Computed values

ZnAt₂ [P-3m1] by r²SCAN+D3(BJ) => unit-cell volume 104.7 Å³, number of formula units Z 1, volume per atom 34.91 Å³
Ba₂CaTi₃O₉ [P-3m1] by rigid-ion Morse (force field) => unit-cell volume 185.5 Å³, number of formula units Z 1
Na₆BiSbO₈ [P2] by DFT (PBEsol) => cell volume 203.7 Å³, number of formula units Z 1
Rb₆Po₂S [P-3m1] by r²SCAN+rVV10 => unit-cell volume 435.0 Å³, number of atoms in the cell 9, volume per atom 48.33 Å³